pyrite-type FeTe₂ (Pa-3), (001) facet, 6.2 Å film by PET-OMat-S (machine-learned potential) → surface energy per unit area 0.58 J m-2